First-principles data

GGA-PBEsol predicts that monoclinic Cs2Na2Tl2BiSb (Pm, no. 6) has a ΔH_mix relative to CsNaTlBi (R3m) and CsNaTlSb (R3m) of 0.396 meV atom⁻¹.